Computed values

Calculations on MgBe2Cl6 [C2/c, monoclinic] with r2SCAN yield a total moment μ_tot of 0.00 μB per formula unit.
With r2SCAN+rVV10, we obtain for CaTe3 [P4/mmm, tetragonal] a total magnetic moment of 0.00 μB per formula unit.
With r2SCAN, we obtain for Tm2O2(CN2) [P-3m1] (remark: 4f moments left out) a magnetic moment of 0.00 μB per formula unit.
Calculations on TmFe2In [Fm-3m, cubic] with PBEsol (remark: another spin order may be lower) yield a total spin moment of 5.57 μB/formula unit.
Calculations on Ag3Ti4S8 [R3m, rhombohedral] with r2SCAN yield a magnetic moment per formula unit of 0.00 μB.
With LC-ωPBE, we obtain for MoGaOCl4 [C2, monoclinic] (remark: another spin order may be lower) a magnetic moment of 1.00 μB per formula unit.
Calculations on WTi2VO8 [Pmmm] with SCAN (remark: another spin order may be lower) yield a net magnetic moment of 2.24 μB per formula unit.
Calculations on PtNi [P-6m2, hexagonal] with LDA yield a magnetic moment per formula unit of 1.06 μB.